Simulation summary

We ran DD-RSH-CAM on C(N) in monoclinic ordered ZnGe0.5Si0.5N2 in P21, No. 4 (position 2a, x/a = 0.44, y/b = 0.87, z/c = 0.39) and found that its ε(0/-) − E_v is 2.18 eV and its E_c − ε(0/-) is 2.62 eV.